Formula, Space group, Method, Result
BaCa3Zn2N2Sb2, Pm, hybrid DFT (HSE06), cell volume 238.3 Å³; number of formula units Z 1; volume per atom 23.83 Å³
ZrAlC2, P4/mmm, DFT (r2SCAN), cell volume V (4 atoms) 46.78 Å³
NiAu2, I4/mmm, MACE-MPA-0 (machine-learned potential), cell volume V 94.17 Å³; number of formula units Z 2
POF, P1, rVV10, unit cell volume (Z = 2) 94.87 Å³